Ti₃NbIn₂C₂ [No. 156] / DFT-PBEsol / crystallographic density D_x 6.87 g cm⁻³ / ΔE vs. competing phases -1 meV per atom / DOS(E_F) 0.31 per eV per atom
Ti₄SnSb [No. 107] / DFT-r2SCAN / crystallographic density D_x 6.28 g cm⁻³ / ΔE vs. competing phases 21 meV per atom / E_coh per atom 4.54 eV atom⁻¹ / DOS(E_F) 0.53 per eV per atom
CuMnF6 [P-1] / r2SCAN+U / crystallographic density D_x 4.19 g cm⁻³ / ΔE vs. competing phases -58 meV per atom
Y₂Cu₂Cd [No. 71] / DFT-PBEsol / crystallographic density D_x 6.834 g cm⁻³ / average nearest-neighbour interatomic distance 2.673 Å / lattice parameter a 4.346 Å / cell parameter along the b axis 5.768 Å / lattice parameter c 8.091 Å / average nearest-neighbor distance at the 15-coordinate Y site 3.264 Å
La₂AgAu₃In₄ [No. 115] / DFT-r2SCAN / crystallographic density D_x 9.86 g cm⁻³
Y₆BeSe₅ [No. 12] / DFT-r2SCAN / crystallographic density D_x 5.41 g cm⁻³ / ΔE vs. competing phases -23 meV per atom / E_coh per atom 5.18 eV atom⁻¹ / DOS(E_F) 0.33 per eV per atom
K₂CdSnCl₆ [No. 146] / DFT-r2SCAN / crystallographic density D_x 2.929 g cm⁻³ / average nearest-neighbour interatomic distance 2.753 Å / lattice parameter a 7.470 Å / lattice parameter c 18.37 Å / average nearest-neighbor distance at the 4-coordinate Cl site 2.974 Å
Ti8Al2Sn3N4 [Pm] / DFT-r2SCAN / crystallographic density D_x 5.82 g cm⁻³ / ΔE vs. competing phases 26 meV per atom / E_coh per atom 5.47 eV atom⁻¹ / DOS(E_F) 0.37 per eV per atom
yttrium oxynitrate [No. 54] / r2SCAN+D4 / crystallographic density D_x 4.02 g cm⁻³ / ΔE vs. competing phases -18 meV per atom
NaGeF₂Br [No. 11] / DFT-HSE06 / crystallographic density D_x 3.599 g cm⁻³ / average nearest-neighbour interatomic distance 2.245 Å / lattice parameter a 6.685 Å / cell parameter along the b axis 3.830 Å / lattice parameter c 7.911 Å / β angle of the conventional unit cell 103.4 degrees
copper aluminum telluride [No. 160] / r2SCAN+rVV10 / crystallographic density D_x 5.48 g cm⁻³ / E_coh per atom 3.52 eV atom⁻¹; vs experimental value: CuAlTe2 (chalcopyrite, I-42d): density 5.5 g/cm³
Fe₅Co₆Si [No. 71] / DFT-r2SCAN / crystallographic density D_x 8.10 g cm⁻³ / ΔE vs. competing phases 13 meV per atom / E_coh per atom 4.96 eV atom⁻¹ / DOS(E_F) 0.28 per eV per atom
CoRu3 [P63/mmc] / DFT-r2SCAN / crystallographic density D_x 11.78 g cm⁻³ / ΔE vs. competing phases 130 meV per atom / E_coh per atom 5.76 eV atom⁻¹ / DOS(E_F) 0.99 per eV per atom
CuHgPo₂ [No. 166] / r2SCAN+rVV10 / crystallographic density D_x 10.91 g cm⁻³ / ΔE vs. competing phases 114 meV per atom / E_coh per atom 2.36 eV atom⁻¹ / DOS(E_F) 0.51 per eV per atom
Fe₀.₆₇Y₀.₂B₀.₁₃ glass / DFT-r2SCAN (remark: a learned potential made the glass) / dens. 6.343 g cm⁻³ / average coordination number 11.7 / mean bond length 2.708 Å / formation energy 0.0706 eV atom⁻¹